DFT results

When electrons in Ba2SeS in R-3m is calculated with r2SCAN with spin–orbit coupling, the Seebeck coefficient at 900 K (doping 1e+18 per cm³) is -644 μV/K, the Seebeck coefficient at 900 K (doping 1e+19 per cm³) is -446 μV/K, the Seebeck coefficient at 900 K (doping 1e+20 per cm³) is -253 μV/K and the Seebeck coefficient at 900 K (doping 1e+21 per cm³) is -94 μV/K.